DFT results

| Crystal | Space group | System | Functional | Remark | Result |
|---|---|---|---|---|---|
| CaZrPbO$_{5}$ | P$\bar{1}$ | - | HISS+SOC | - | calculated bandgap energy 3.79 eV |
| amorphous Sb15Se51S34 | - | - | r2SCAN+rVV10 | a learned potential made the glass; this method failed its lab check; its conductivities tend to be low | thermal conductivity at 300 K from Allen-Feldman theory 0.143 W/(m·K); thermal diffusivity at 300 K 0.107 mm²/s |
| LiSnBi$_{2}$Sb | R$\bar{3}$m | - | r2SCAN+rVV10 | - | mass per unit volume 7.40 g cm⁻³; formation energy ΔE$_{cp}$ relative to the most competing phases 24 meV atom⁻¹; cohesive energy 2.77 eV per atom; DOS at the Fermi level 0.063 per eV per atom |
| MgCdZn$_{4}$S$_{6}$ | Cm | - | MVS | - | calculated minimum direct band gap 3.264 eV |
| Ba$_{7}$Mn$_{8}$V$_{2}$O$_{10}$F$_{23}$ | Cmmm | - | r2SCAN+U | - | m(V) 0.14 μB |
| Co3Si | Fm-3m | - | MACE-MPA-0 (machine-learned potential) | - | lowest optical phonon frequency at Γ (imaginary shown as negative) 192.7 cm-1 |
| Cs$_{2}$MgFe(CN)$_{6}$ | Fm$\bar{3}$m | - | r2SCAN | - | frequency of the most intense Raman mode 234 cm-1; strongest Raman peak area as % of total spectral area 38; Raman scattering efficiency of the most intense mode 260 ×10⁻⁹ per cm per sr; total Raman scattering efficiency S 690 ×10⁻⁹ per cm per sr; isotropic average of the electronic dielectric tensor 2.85 |
| BaSnGeO5 | C2/c | (110) surface, ending in O over Ba, from the bulk band edges | HSE06 | - | surface electron affinity χ 4.14 eV |